orthorhombic GaAlNSb (Pmc2₁, #26)
functional: GGA-PBEsol
volume of the unit cell (Z = 2): 145.6 Å³